Within r2SCAN, Ir8Li3CuGe4 (I4/mmm) is found to have a unit cell volume of 418.5 Å³, a number of atoms in the cell of 32 and a volume per atom of 13.08 Å³.

monoclinic GeSiS3 (P2_1/c, #14) was studied in r²SCAN+rVV10, where its unit cell volume equals 462.6 Å³ and its number of atoms in the cell equals 20.

Within HSE06, BaFePdP2 (F222) is found to have a unit cell volume of 407.5 Å³ and a number of formula units Z of 4.

Within r²SCAN+U, monoclinic FeO (iron oxide) (C2/c, #15) is found to have a unit cell volume of 164.6 Å³ and a number of atoms in the cell of 16.

Within r2SCAN, Dy12Ge2Si10O41 (C2/m) is found to have a unit cell volume of 1728 Å³ and a number of formula units Z of 2.

Within SevenNet-0 (machine-learned potential), orthorhombic Ga3InSbAs3 (Amm2, #38) is found to have a unit cell volume of 427.7 Å³, a number of formula units Z of 2 and a volume per atom of 26.73 Å³.

Within PBEsol, Ti5Zn3 (Cmmm) is found to have a unit cell volume of 244.5 Å³ and a number of formula units Z of 2.

orthorhombic V-Ga-Sn compound V12GaSn3 (Pmmm, #47) was studied in r2SCAN, where its unit cell volume (16 atoms) equals 245.0 Å³.

Si2C3 (Imma) was studied in rVV10, where its unit cell volume equals 229.8 Å³ and its number of atoms in the cell equals 20.

tetragonal Sc6HgAlC2 (scandium mercury aluminum carbide) (P4/mmm, #123) was studied in PET-OMat-S (machine-learned potential), where its unit cell volume equals 185.3 Å³ and its number of formula units Z equals 1.

Within r²SCAN+U, cubic Na3CoC2O6Cl (Fd-3, #203) is found to have a unit cell volume (Z = 16) of 2733 Å³ and a volume per atom of 13.14 Å³.

orthorhombic Ta-Nb-Bi compound TaNbBi2 (Imm2, #44) was studied in PET-MAD-S 1.6 (machine-learned potential), where its unit cell volume equals 183.5 Å³, its number of formula units Z equals 2 and its volume per atom equals 22.93 Å³.

monoclinic V-Rh-Cu compound V2Rh3Cu (P2/m, #10) was studied in r2SCAN, where its unit cell volume (Z = 1) equals 79.98 Å³.

hexagonal CaMg2BN3 (P6_3/mmc, #194) was studied in PBEsol, where its unit cell volume equals 198.7 Å³ and its number of formula units Z equals 2.

HgGa2Se4 (P-42m) was studied in PBEsol+D3(BJ), where its unit cell volume equals 171.6 Å³, its number of formula units Z equals 1 and its volume per atom equals 24.51 Å³.

Within r²SCAN+rVV10, tetragonal InRbIBr (P4/mmm, #123) is found to have a unit cell volume (Z = 1) of 166.5 Å³.

bct Sn (I4/mmm, #139) was studied in r²SCAN+SOC, where its unit cell volume (2 atoms) equals 54.44 Å³.

Within r²SCANh, rhombohedral YInTe2 (yttrium indium telluride) (R-3m, #166) is found to have a unit cell volume (hexagonal axes) of 410.2 Å³ and a number of formula units Z of 3.

pyrochlore Ru2Ho2O7 was studied in r2SCAN, where its unit cell volume equals 1033 Å³ and its number of formula units Z equals 8.

Within PET-MAD-S 1.6 (machine-learned potential), monoclinic ZnGa2S4 (zinc gallium sulfide) (C2, #5) is found to have a unit cell volume of 293.4 Å³ and a number of atoms in the cell of 14.

Within PET-MAD-S 1.6 (machine-learned potential), tetragonal K2ClF (P4/mmm, #123) is found to have a unit cell volume (Z = 1) of 104.3 Å³.

Within r2SCAN, triclinic CuTa2O6 (copper tantalum oxide) (P-1, #2) (remark: not the ground state) is found to have a unit cell volume (Z = 1) of 111.8 Å³ and a volume per atom of 12.42 Å³.

Within PBE, tetragonal ZrGeO4 (P4/nbm, #125) is found to have a unit cell volume (12 atoms) of 128.3 Å³.

Within r2SCAN, cubic V6WGe (vanadium tungsten germanide) (Pm-3, #200) is found to have a unit cell volume of 109.7 Å³, a number of formula units Z of 1 and a volume per atom of 13.71 Å³.